DFT results

Formula, Symmetry, Case, Theory, Result
Ca2PtCu, "Amm2, no. 38", -, r2SCAN meta-GGA, energy above the hull (EAH) 19 meV atom⁻¹; E_coh 4.05 eV per atom; D(E_F) 0.33 per eV per atom; γ_band 3.16 mJ/(mol K²); mass density 6.09 g/cm^3; spin-orbit-corrected formation energy per atom -0.584 eV per atom
Mg5In4Al, "P4/mmm, no. 123", -, r2SCAN meta-GGA, energy above the hull (EAH) 60 meV atom⁻¹; E_coh 2.23 eV per atom; D(E_F) 0.38 per eV per atom; γ_band 9.0 mJ/(mol K²); mass density 4.58 g/cm^3
MgHgSn2P4, "I-4, no. 82", -, r2SCAN+rVV10, vibrational entropy at 50 K 40.8 J/(mol K); vibrational entropy at 100 K 94.4 J/(mol K); vibrational entropy at 200 K 186.4 J/(mol K); vibrational entropy at 298 K 253.6 J/(mol K); vibrational entropy at 600 K 385.6 J/(mol K); vibrational entropy at 1000 K 485.6 J/(mol K)
Cr4Mn2Ga3N3, "C2/c, no. 15", -, r2SCAN meta-GGA, energy above the hull (EAH) 50 meV atom⁻¹; E_coh 4.09 eV per atom; D(E_F) 0.25 per eV per atom; γ_band 7.0 mJ/(mol K²); mass density 6.67 g/cm^3
Eu7Cl2F12, "P-6, no. 174", -, r2SCAN meta-GGA, isochoric molar heat capacity at 50 K 132 J/(mol K); isochoric molar heat capacity at 100 K 296 J/(mol K); isochoric molar heat capacity at 200 K 439 J/(mol K); isochoric molar heat capacity at 298 K 481 J/(mol K); isochoric molar heat capacity at 600 K 512 J/(mol K); isochoric molar heat capacity at 1000 K 521 J/(mol K)
AuSn2 with Pb on 8 of 16 Sn sites, -, -, r2SCAN meta-GGA, relative volume change upon formation from the pure elements 3.99 %; heat of formation (ΔH_form) -0.0950 eV/atom; energy with respect to the most stable combination of other phases 0.033 eV/atom
Nb2Co2AlSb, "I-42d, no. 122", -, r2SCAN meta-GGA, isochoric molar heat capacity at 50 K 21.0 J/(mol K); isochoric molar heat capacity at 100 K 71.4 J/(mol K); isochoric molar heat capacity at 200 K 120.0 J/(mol K); isochoric molar heat capacity at 298 K 135.0 J/(mol K); isochoric molar heat capacity at 600 K 145.8 J/(mol K); isochoric molar heat capacity at 1000 K 148.2 J/(mol K)
TiCoGe, P-62m, +1.2% biaxial strain in the (0001) plane, PBEsol+DMFT, electronic specific heat coefficient 8.601 mJ/(mol K²)
LaCo12B6, "R-3m, no. 166", -, r2SCAN meta-GGA, energy above the hull (EAH) 0.0 meV atom⁻¹; E_coh 5.39 eV per atom; D(E_F) 0.53 per eV per atom; γ_band 23.9 mJ/(mol K²); mass density 7.97 g/cm^3
Y3ScGa2, "Ibam, no. 72", -, r2SCAN meta-GGA, energy above the hull (EAH) 64 meV atom⁻¹; E_coh 4.17 eV per atom; D(E_F) 0.51 per eV per atom; γ_band 7.20 mJ/(mol K²); mass density 4.91 g/cm^3
LaZn2Ga, P63/mmc, -, r2SCAN meta-GGA, energy above the hull (EAH) 89 meV atom⁻¹; E_coh 2.88 eV per atom; D(E_F) 0.21 per eV per atom; γ_band 2.00 mJ/(mol K²); mass density 6.76 g/cm^3
Sr8Zn2Ga, "C2/m, no. 12", -, r2SCAN meta-GGA, energy above the hull (EAH) 50 meV atom⁻¹; E_coh 1.95 eV per atom; D(E_F) 0.58 per eV per atom; γ_band 15.1 mJ/(mol K²); mass density 3.42 g/cm^3